At the DFT-r2SCAN level, Y3Pd2Ge4 (C2/m) shows a permittivity at 633 nm (ε1) of -1.2 and a permittivity at 633 nm (ε2) of 16.
According to DFT-r2SCAN, Hf<sub>6</sub>IrIn<sub>2</sub> (No. 189) has a permittivity at 633 nm (ε1) of 3.5 and a permittivity at 633 nm (ε2) of 17.
At the DFT-r2SCAN level, LaAgZnIn (No. 216) shows a permittivity at 633 nm (ε1) of -12 and a permittivity at 633 nm (ε2) of 18.
At the DFT-r2SCAN level, Mg2Pt3Ge2 (R3m) shows a permittivity at 633 nm (ε1) of -7.5 and a permittivity at 633 nm (ε2) of 16.
According to DFT-r2SCAN, Mg4Ni (I4/m) has a permittivity at 633 nm (ε1) of -10 and a permittivity at 633 nm (ε2) of 32.
At the DFT-r2SCAN level, VCoNiZn (No. 99) shows a permittivity at 633 nm (ε1) of 5.9 and a permittivity at 633 nm (ε2) of 25.
According to DFT-r2SCAN, Ba<sub>2</sub>Ir<sub>3</sub>AgSn<sub>4</sub> (No. 115) has a permittivity at 633 nm (ε1) of -5.0 and a permittivity at 633 nm (ε2) of 13.
At the DFT-r2SCAN level, Ti<sub>4</sub>VAu<sub>3</sub> (No. 123) shows a permittivity at 633 nm (ε1) of -2.5 and a permittivity at 633 nm (ε2) of 19.
At the DFT-r2SCAN level, LaScPt<sub>2</sub>Si<sub>2</sub> (No. 164) shows a permittivity at 633 nm (ε1) of 3.1 and a permittivity at 633 nm (ε2) of 13.
At the DFT-r2SCAN level, ThPt<sub>2</sub>B<sub>2</sub>C (No. 139) shows a permittivity at 633 nm (ε1) of 2.3 and a permittivity at 633 nm (ε2) of 13.
According to DFT-r2SCAN, BaAg<sub>2</sub>Al<sub>3</sub> (No. 12) has a permittivity at 633 nm (ε1) of -9.8 and a permittivity at 633 nm (ε2) of 18.
At the DFT-r2SCAN level, Y<sub>3</sub>MgN (No. 47) shows a permittivity at 633 nm (ε1) of -0.99 and a permittivity at 633 nm (ε2) of 18.